{"compound": "Zr₇O₁₀(NO)F₉", "space_group": "P3c1, No. 158", "method": "DFT-HSE06", "unit-cell volume (Z = 2) [Å³]": 768.3}
{"compound": "Pd₅SiSn", "space_group": "R3m, No. 160", "method": "PET-MAD-S 1.6 (machine-learned potential)", "unit cell volume (hexagonal axes) [Å³]": 348.2, "number of formula units Z": 3}